{"formula": "CeInRh", "sg": "P-62m", "case": "under biaxial strain of +0.75% in the (0001) plane", "xc": "r²SCAN", "cell volume per atom [Å³/atom]": 21.9}
{"formula": "Ag6Ba2GaMg", "sg": "R-3m", "xc": "r²SCAN", "lightness in the CIE L*a*b* color space": 85, "CIELAB a*": 0.00, "CIELAB b*": 13, "C* value in CIELAB color space": 13}
{"formula": "alpha-quartz SiO2", "sg": "P3221", "case": "interstitial Cu", "xc": "r²SCAN", "(+2/+1) level relative to the valence band maximum [eV]": 0.52}
{"formula": "BaBi2O4", "sg": "C2/m", "case": "2D sheet, 2L", "xc": "rev-vdW-DF2", "E_vac − E_CBM [eV]": 1.89}
{"formula": "PdSi3Sr", "sg": "I4mm", "xc": "r²SCAN", "maximum phonon energy [meV]": 44}
{"formula": "tin(100) on sodium tantalate (120)", "xc": "r2SCAN+rVV10 with HSE06 band edges", "Schottky barrier height for electrons [eV]": -0.09}
{"formula": "B2O4Yb", "sg": "Pbcn", "xc": "r²SCAN", "one-dimensional rms displacement of Yb atoms at 298 K [Å]": 0.090, "one-dimensional rms displacement of B atoms at 298 K [Å]": 0.089, "one-dimensional rms displacement of O atoms at 298 K [Å]": 0.107}
{"formula": "GeSbSc4Te2", "sg": "P2/m", "xc": "r²SCAN", "formation energy per atom [eV atom⁻¹]": -1.22}